Within r²SCAN+rVV10, glassy Si16B30C35N19 (at.%, 2.620 g/cm3) (remark: a learned potential made the glass; this method failed its lab check; its conductivities tend to be low) is found to have an Allen–Feldman κ at 600 K of 1.91 W/m·K.
Within r²SCAN-L, Bi substituting for Co in delafossite PdCoO2 (R-3m) (25% Bi) is found to have a D(E) averaged from about 0.4 eV below to about 0.4 eV above EF of 0.506 states/eV per atom.